Simulation summary

| crystal | symmetry | theory | Fermi-level density of states [per eV per atom] |
|---|---|---|---|
| Rh2NiSb | I4/mmm | r2SCAN | 0.69 |
| monoclinic La2MgPt2Al3 | Cm, monoclinic | r2SCAN | 0.79 |
| hexagonal BaPd | P6_3/mmc, hexagonal | r2SCAN | 0.23 |
| tetragonal LaNiGeSi2 | I4mm, tetragonal | r2SCAN | 0.21 |
| orthorhombic Ba2Ni3Ga5 | Ibam, orthorhombic | r2SCAN | 0.55 |
| Ba6Al5N | R-3c | r2SCAN | 0.53 |
| CuMnSbS4 | Imma | r2SCAN | 0.37 |
| monoclinic BaNi2As2 | C2/c, monoclinic | r2SCAN | 0.69 |